Calculated properties

crystal & symmetry & functional & result \\
\hline
half-Heusler TiNiSi & - & PBE & unit cell volume 173.0 Å³; number of atoms in the cell 12 \\
rhombohedral ordered ReSTe$_{0.75}$Se$_{0.25}$ & R3m, no. 160 & HSE06 & unit cell volume (hexagonal axes) 743.7 Å³; number of atoms in the cell 36; volume per atom 20.66 Å³ \\
orthorhombic FeBr$_{2}$ & Pnma, no. 62 & r2SCAN+U+rVV10 & unit cell volume (12 atoms) 301.7 Å³ \\
orthorhombic Mg$_{5}$CuAg$_{2}$ & Pbam, no. 55 & r2SCAN & unit cell volume 292.5 Å³; number of atoms in the cell 16 \\
orthorhombic TlInPb$_{2}$I$_{6}$ & Amm2, no. 38 & AM05 & unit cell volume (20 atoms) 823.2 Å³ \\
trigonal In$_{6}$As$_{2}$PSb$_{3}$ & P31m, no. 157 & r2SCAN & unit cell volume 375.6 Å³; number of atoms in the cell 12 \\
orthorhombic ZrTa$_{4}$H$_{5}$ & Cccm, no. 66 & r2SCAN & unit cell volume 425.2 Å³; number of atoms in the cell 40 \\
monoclinic BiCrO$_{4}$F & C2/m, no. 12 & r2SCAN & unit cell volume (28 atoms) 447.7 Å³ \\
rhombohedral RbKIBr & R3m, no. 160 & PBE & unit cell volume (hexagonal axes) 536.3 Å³; number of formula units Z 3; volume per atom 44.69 Å³ \\
monoclinic Co$_{2}$Os$_{2}$Ga & Cm, no. 8 & PBEsol & unit cell volume (Z = 2) 123.5 Å³ \\
monoclinic CsK$_{4}$ & C2/m, no. 12 & PBE & unit cell volume 815.9 Å³; number of formula units Z 2; volume per atom 81.59 Å³ \\
tetragonal YIn$_{7}$N$_{8}$ & P4/mmm, no. 123 & LDA & unit cell volume (Z = 1) 201.8 Å³ \\
Ru7Co & Fm-3m & HSE03 & unit cell volume 413.9 Å³; number of atoms in the cell 32 \\
orthorhombic V$_{6}$CrOsRu$_{4}$ & Immm, no. 71 & r2SCAN & unit cell volume (Z = 2) 315.7 Å³ \\
WSn2S5Te & P3m1 & rVV10 & unit cell volume 204.5 Å³; number of formula units Z 1 \\
NbHfO₄ & Pc, No. 7 & MACE-MPA-0 (machine-learned potential) & unit cell volume (Z = 2) 138.1 Å³; volume per atom 11.51 Å³ \\